Computed values

BeNa₂Se₂ (space group Ibam) by r²SCAN -> highest phonon frequency 513 cm-1, mean phonon frequency 194 cm-1, Debye temperature of the mean phonon frequency 373 K, widest phonon gap 151 cm-1, zero point energy 36.1 meV/atom, isochoric specific heat at 298 K 0.533 J/(g K)
BiGdO₃ (space group R3̄) by r²SCAN -> highest phonon frequency 598 cm-1, highest longitudinal phonon frequency at gamma 598 cm-1, mean phonon frequency 256 cm-1, Debye temperature of the mean phonon frequency 491 K, widest phonon gap 0 cm-1, zero point energy 47.6 meV/atom
kotoite-type trimagnesium diborate by r²SCAN -> highest phonon frequency 1421 cm-1, highest longitudinal phonon frequency at gamma 1421 cm-1, mean phonon frequency 537 cm-1, Debye temperature of the mean phonon frequency 1030 K, widest phonon gap 232 cm-1, zero point energy 99.9 meV/atom
CaTa₂O₆ (calcium metatantalate) (space group C2/m) by r²SCAN -> highest phonon frequency 890 cm-1, highest longitudinal phonon frequency at gamma 890 cm-1, mean phonon frequency 370 cm-1, Debye temperature of the mean phonon frequency 710 K, widest phonon gap 0 cm-1, zero point energy 68.8 meV/atom
Ca4Te2SeS (space group P2/m) by r2SCAN+rVV10 -> highest phonon frequency 273 cm-1, highest longitudinal phonon frequency at gamma 273 cm-1, mean phonon frequency 150 cm-1, Debye temperature of the mean phonon frequency 287 K, widest phonon gap 0 cm-1, zero point energy 27.8 meV/atom
Sr₂BaO₃ (space group Immm) by r²SCAN -> highest phonon frequency 455 cm-1, highest longitudinal phonon frequency at gamma 455 cm-1, mean phonon frequency 198 cm-1, Debye temperature of the mean phonon frequency 380 K, widest phonon gap 0 cm-1, zero point energy 36.9 meV/atom
Ru2Ge3 (space group Pbcn) by r²SCAN -> highest phonon frequency 347 cm-1, highest longitudinal phonon frequency at gamma 347 cm-1, mean phonon frequency 193 cm-1, Debye temperature of the mean phonon frequency 370 K, widest phonon gap 0 cm-1, zero point energy 35.9 meV/atom; vs experiment: Debye temperature 435 K (room-temperature modification, 1.5 to 5 K, calorimetric, heat capacity)
EuSbO₄ (space group P2₁/c) by r²SCAN -> highest phonon frequency 772 cm-1, highest longitudinal phonon frequency at gamma 771 cm-1, mean phonon frequency 355 cm-1, Debye temperature of the mean phonon frequency 682 K, widest phonon gap 0 cm-1, zero point energy 66.1 meV/atom
CuKTe (space group P6₃/mmc) by r2SCAN+rVV10 -> highest phonon frequency 194 cm-1, highest longitudinal phonon frequency at gamma 194 cm-1, mean phonon frequency 115 cm-1, Debye temperature of the mean phonon frequency 221 K, widest phonon gap 0 cm-1, zero point energy 21.4 meV/atom
perovskite potassium cobalt trifluoride (space group Pm3̄m) by r2SCAN+U (remark: may be too low, without LO-TO splitting) -> highest phonon frequency 539 cm-1
spinel disodium molybdate by r²SCAN -> highest phonon frequency 918 cm-1, highest longitudinal phonon frequency at gamma 916 cm-1, mean phonon frequency 347 cm-1, Debye temperature of the mean phonon frequency 666 K, widest phonon gap 413 cm-1, zero point energy 64.6 meV/atom